Calculated properties

BaCuTeF (P4/nmm), holes
functional: HSE06 + spin-orbit coupling
max. power factor/τ (Seebeck magnitude ≥ 100 μV/K, T = 600 K): 11 ×10¹⁰ W/(m K² s)
max. power factor/τ (Seebeck magnitude ≥ 100 μV/K, T = 900 K): 23 ×10¹⁰ W/(m K² s)

As3AuSn2 (Cc, #9), electrons
functional: r²SCAN + spin-orbit coupling
remark: The undoped crystal's own electrons and holes change the coefficient by 10 μV/K or more up to 10²⁰ per cm³ at 300 K, up to 10²⁰ at 600 K and up to 10²⁰ at 900 K, and the second set's often at heavier doping and lower temperature too. Those values hang on the overlap, and on giving electrons and holes the same relaxation time. r2SCAN can close a real gap. HSE06 gives these bands no gap
maximum power factor per unit relaxation time (PF/τ) at room temperature: 10 ×10¹⁰ W/(m K² s)
maximum power factor per unit relaxation time (PF/τ) at 600 K: 31 ×10¹⁰ W/(m K² s)
maximum power factor per unit relaxation time (PF/τ) at 900 K: 50 ×10¹⁰ W/(m K² s)

Sr2CaMoO6 (P21/c), holes
functional: HSE06 + spin-orbit coupling
remark: The holes are so heavy that they may hop rather than move in bands, which the calculation assumes
maximum power factor per unit relaxation time (PF/τ) at room temperature: 12 ×10¹⁰ W/(m K² s)
maximum power factor per unit relaxation time (PF/τ) at 600 K: 13 ×10¹⁰ W/(m K² s)

CuSbSr (P6_3/mmc, #194), electrons
functional: HSE06 + spin-orbit coupling
maximum power factor per unit relaxation time (PF/τ) at room temperature: 32 ×10¹⁰ W/(m K² s)
maximum power factor per unit relaxation time (PF/τ) at 600 K: 85 ×10¹⁰ W/(m K² s)
maximum power factor per unit relaxation time (PF/τ) at 900 K: 130 ×10¹⁰ W/(m K² s)

Br3CaRb (Pnma, #62), electrons
functional: r²SCAN + spin-orbit coupling
max. power factor/τ (Seebeck magnitude ≥ 100 μV/K, T = 300 K): 2.3 ×10¹⁰ W/(m K² s)

Ag2BiScSe4 (P2/m, #10), holes
functional: r²SCAN + spin-orbit coupling
remark: The undoped crystal's own electrons and holes change the coefficient by 10 μV/K or more up to 10¹⁸ per cm³ at 600 K and up to 10¹⁹ at 900 K, and the second set's often at heavier doping and lower temperature too. Those values hang on the gap, and on giving electrons and holes the same relaxation time. r2SCAN usually makes a gap too narrow. HSE06 gives these bands a gap of 0.70 eV
max. power factor/τ (Seebeck magnitude ≥ 100 μV/K, T = 300 K): 3.4 ×10¹⁰ W/(m K² s)

Na4SnS4 (P-421c), holes
functional: HSE06 + spin-orbit coupling
maximum power factor per unit relaxation time (PF/τ) at room temperature: 9.7 ×10¹⁰ W/(m K² s)
maximum power factor per unit relaxation time (PF/τ) at 600 K: 21 ×10¹⁰ W/(m K² s)
maximum power factor per unit relaxation time (PF/τ) at 900 K: 27 ×10¹⁰ W/(m K² s)

La4N4OSr (I4/m, #87), electrons
functional: HSE06 + spin-orbit coupling
maximum power factor per unit relaxation time (PF/τ) at room temperature: 10 ×10¹⁰ W/(m K² s)
maximum power factor per unit relaxation time (PF/τ) at 600 K: 30 ×10¹⁰ W/(m K² s)
maximum power factor per unit relaxation time (PF/τ) at 900 K: 51 ×10¹⁰ W/(m K² s)

Se2Zr (R-3m, #166), electrons
functional: r²SCAN + spin-orbit coupling
remark: The undoped crystal's own electrons and holes change the coefficient by 10 μV/K or more up to 10¹⁹ per cm³ at 600 K and up to 10¹⁹ at 900 K, and the second set's often at heavier doping and lower temperature too. Those values hang on the gap, and on giving electrons and holes the same relaxation time. r2SCAN usually makes a gap too narrow. HSE06 gives these bands a gap of 0.71 eV
maximum power factor per unit relaxation time (PF/τ) at room temperature: 14 ×10¹⁰ W/(m K² s)
maximum power factor per unit relaxation time (PF/τ) at 600 K: 40 ×10¹⁰ W/(m K² s)
maximum power factor per unit relaxation time (PF/τ) at 900 K: 73 ×10¹⁰ W/(m K² s)

AlBCu2S4 (I-4, #82), holes
functional: HSE06 + spin-orbit coupling
maximum power factor per unit relaxation time (PF/τ) at room temperature: 23 ×10¹⁰ W/(m K² s)
maximum power factor per unit relaxation time (PF/τ) at 600 K: 50 ×10¹⁰ W/(m K² s)
maximum power factor per unit relaxation time (PF/τ) at 900 K: 61 ×10¹⁰ W/(m K² s)

TlMo3Te3 (P63/m), holes
functional: HSE06 + spin-orbit coupling
maximum power factor per unit relaxation time (PF/τ) at room temperature: 4.5 ×10¹⁰ W/(m K² s)
maximum power factor per unit relaxation time (PF/τ) at 600 K: 0.43 ×10¹⁰ W/(m K² s)
maximum power factor per unit relaxation time (PF/τ) at 900 K: 0.0053 ×10¹⁰ W/(m K² s)

As2Sn2Te5 (P-3m1, #164), electrons
functional: r²SCAN + spin-orbit coupling
remark: The undoped crystal's own electrons and holes change the coefficient by 10 μV/K or more up to 10¹⁹ per cm³ at 300 K, up to 10²⁰ at 600 K and up to 10²⁰ at 900 K, and the second set's often at heavier doping and lower temperature too. Those values, of which some even have their sign reversed, hang on the gap, and on giving electrons and holes the same relaxation time. r2SCAN usually makes a gap too narrow
max. power factor/τ (Seebeck magnitude ≥ 100 μV/K, T = 300 K): 10 ×10¹⁰ W/(m K² s)

GeSc2Te4 (C2/m, #12), holes
functional: HSE06 + spin-orbit coupling
maximum power factor per unit relaxation time (PF/τ) at room temperature: 6.2 ×10¹⁰ W/(m K² s)
maximum power factor per unit relaxation time (PF/τ) at 600 K: 21 ×10¹⁰ W/(m K² s)
maximum power factor per unit relaxation time (PF/τ) at 900 K: 38 ×10¹⁰ W/(m K² s)

shannonite (CO4Pb2), holes
functional: r²SCAN + spin-orbit coupling
maximum power factor per unit relaxation time (PF/τ) at room temperature: 5.9 ×10¹⁰ W/(m K² s)
maximum power factor per unit relaxation time (PF/τ) at 600 K: 9.7 ×10¹⁰ W/(m K² s)
maximum power factor per unit relaxation time (PF/τ) at 900 K: 11 ×10¹⁰ W/(m K² s)

O7P2Rb2Sr (C2/c, #15), electrons
functional: r²SCAN + spin-orbit coupling
maximum power factor per unit relaxation time (PF/τ) at room temperature: 3.0 ×10¹⁰ W/(m K² s)
maximum power factor per unit relaxation time (PF/τ) at 600 K: 8.4 ×10¹⁰ W/(m K² s)
maximum power factor per unit relaxation time (PF/τ) at 900 K: 14 ×10¹⁰ W/(m K² s)

Cu(C4H4N2)(SCN) (P2_1, #4), holes
functional: r²SCAN + spin-orbit coupling
maximum power factor per unit relaxation time (PF/τ) at room temperature: 16 ×10¹⁰ W/(m K² s)
maximum power factor per unit relaxation time (PF/τ) at 600 K: 28 ×10¹⁰ W/(m K² s)
maximum power factor per unit relaxation time (PF/τ) at 900 K: 33 ×10¹⁰ W/(m K² s)

Ba3Nb2O18P4 (P-1, #2), electrons
functional: HSE06 + spin-orbit coupling
remark: The electrons are so heavy that they may hop rather than move in bands, which the calculation assumes
maximum power factor per unit relaxation time (PF/τ) at room temperature: 5.8 ×10¹⁰ W/(m K² s)
maximum power factor per unit relaxation time (PF/τ) at 600 K: 4.4 ×10¹⁰ W/(m K² s)
maximum power factor per unit relaxation time (PF/τ) at 900 K: 3.3 ×10¹⁰ W/(m K² s)

Ni2In-type CaH2, holes
functional: HSE06 + spin-orbit coupling
maximum power factor per unit relaxation time (PF/τ) at room temperature: 4.6 ×10¹⁰ W/(m K² s)
maximum power factor per unit relaxation time (PF/τ) at 600 K: 11 ×10¹⁰ W/(m K² s)
maximum power factor per unit relaxation time (PF/τ) at 900 K: 19 ×10¹⁰ W/(m K² s)

BiClO2Sr (Cmcm, #63), electrons
functional: HSE06 + spin-orbit coupling
maximum power factor per unit relaxation time (PF/τ) at room temperature: 15 ×10¹⁰ W/(m K² s)
maximum power factor per unit relaxation time (PF/τ) at 600 K: 28 ×10¹⁰ W/(m K² s)
maximum power factor per unit relaxation time (PF/τ) at 900 K: 36 ×10¹⁰ W/(m K² s)

O4ScTa (C2/c, #15), holes
functional: r²SCAN + spin-orbit coupling
maximum power factor per unit relaxation time (PF/τ) at room temperature: 14 ×10¹⁰ W/(m K² s)
maximum power factor per unit relaxation time (PF/τ) at 600 K: 26 ×10¹⁰ W/(m K² s)
maximum power factor per unit relaxation time (PF/τ) at 900 K: 33 ×10¹⁰ W/(m K² s)

elpasolite BiCs2F6K, holes
functional: r²SCAN + spin-orbit coupling
maximum power factor per unit relaxation time (PF/τ) at room temperature: 14 ×10¹⁰ W/(m K² s)
maximum power factor per unit relaxation time (PF/τ) at 600 K: 13 ×10¹⁰ W/(m K² s)
maximum power factor per unit relaxation time (PF/τ) at 900 K: 11 ×10¹⁰ W/(m K² s)

HgMg3Se4 (P-43m, #215), holes
functional: r²SCAN + spin-orbit coupling
max. power factor/τ (Seebeck magnitude ≥ 100 μV/K, T = 300 K): 11 ×10¹⁰ W/(m K² s)

O2Si (C222_1, #20), electrons
functional: HSE06 + spin-orbit coupling
maximum power factor per unit relaxation time (PF/τ) at room temperature: 3.1 ×10¹⁰ W/(m K² s)
maximum power factor per unit relaxation time (PF/τ) at 600 K: 8.6 ×10¹⁰ W/(m K² s)
maximum power factor per unit relaxation time (PF/τ) at 900 K: 16 ×10¹⁰ W/(m K² s)

O9Sr3W2 (R-3c, #167), electrons
functional: r²SCAN + spin-orbit coupling
remark: The electrons are so heavy that they may hop rather than move in bands, which the calculation assumes
maximum power factor per unit relaxation time (PF/τ) at room temperature: 9.5 ×10¹⁰ W/(m K² s)
maximum power factor per unit relaxation time (PF/τ) at 600 K: 9.9 ×10¹⁰ W/(m K² s)
maximum power factor per unit relaxation time (PF/τ) at 900 K: 9.9 ×10¹⁰ W/(m K² s)

HgMgS2 (R3m, #160), electrons
functional: r²SCAN + spin-orbit coupling
maximum power factor per unit relaxation time (PF/τ) at room temperature: 1.5 ×10¹⁰ W/(m K² s)
maximum power factor per unit relaxation time (PF/τ) at 600 K: 4.2 ×10¹⁰ W/(m K² s)
maximum power factor per unit relaxation time (PF/τ) at 900 K: 7.6 ×10¹⁰ W/(m K² s)

F10RbSc3 (Pmma, #51), holes
functional: r²SCAN + spin-orbit coupling
remark: The holes are so heavy that they may hop rather than move in bands, which the calculation assumes
maximum power factor per unit relaxation time (PF/τ) at room temperature: 15 ×10¹⁰ W/(m K² s)
maximum power factor per unit relaxation time (PF/τ) at 600 K: 17 ×10¹⁰ W/(m K² s)
maximum power factor per unit relaxation time (PF/τ) at 900 K: 16 ×10¹⁰ W/(m K² s)

BaPtO2 (Cmcm), holes
functional: r²SCAN + spin-orbit coupling
remark: The undoped crystal's own electrons and holes change the coefficient by 10 μV/K or more up to 10¹⁸ per cm³ at 900 K, and the second set's often at heavier doping and lower temperature too. Those values hang on the gap, and on giving electrons and holes the same relaxation time. r2SCAN usually makes a gap too narrow. HSE06 gives these bands a gap of 1.85 eV
maximum power factor per unit relaxation time (PF/τ) at room temperature: 43 ×10¹⁰ W/(m K² s)
maximum power factor per unit relaxation time (PF/τ) at 600 K: 59 ×10¹⁰ W/(m K² s)
maximum power factor per unit relaxation time (PF/τ) at 900 K: 68 ×10¹⁰ W/(m K² s)

InLaTe2 (Amm2, #38), holes
functional: HSE06 + spin-orbit coupling
max. power factor/τ (Seebeck magnitude ≥ 100 μV/K, T = 300 K): 6.2 ×10¹⁰ W/(m K² s)
max. power factor/τ (Seebeck magnitude ≥ 100 μV/K, T = 600 K): 18 ×10¹⁰ W/(m K² s)
max. power factor/τ (Seebeck magnitude ≥ 100 μV/K, T = 900 K): 42 ×10¹⁰ W/(m K² s)

CdS2Zn (P-4m2, #115), holes
functional: r²SCAN + spin-orbit coupling
max. power factor/τ (Seebeck magnitude ≥ 100 μV/K, T = 300 K): 11 ×10¹⁰ W/(m K² s)

ZnScF5 (C2/c), electrons
functional: r²SCAN + spin-orbit coupling
maximum power factor per unit relaxation time (PF/τ) at room temperature: 3.3 ×10¹⁰ W/(m K² s)
maximum power factor per unit relaxation time (PF/τ) at 600 K: 7.6 ×10¹⁰ W/(m K² s)
maximum power factor per unit relaxation time (PF/τ) at 900 K: 11 ×10¹⁰ W/(m K² s)

AlMgY (P-62m, #189), electrons
functional: r²SCAN + spin-orbit coupling
remark: The undoped crystal's own electrons and holes change the coefficient by 10 μV/K or more up to 10²¹ per cm³ at 300 K, up to 10²¹ at 600 K and up to 10²¹ at 900 K, and the second set's often at heavier doping and lower temperature too. Those values hang on the overlap, and on giving electrons and holes the same relaxation time. r2SCAN can close a real gap. HSE06 gives these bands no gap
maximum power factor per unit relaxation time (PF/τ) at room temperature: 4.2 ×10¹⁰ W/(m K² s)
maximum power factor per unit relaxation time (PF/τ) at 600 K: 13 ×10¹⁰ W/(m K² s)
maximum power factor per unit relaxation time (PF/τ) at 900 K: 18 ×10¹⁰ W/(m K² s)

BeGeP2 (I-42d), holes
functional: HSE06 + spin-orbit coupling
max. power factor/τ (Seebeck magnitude ≥ 100 μV/K, T = 300 K): 14 ×10¹⁰ W/(m K² s)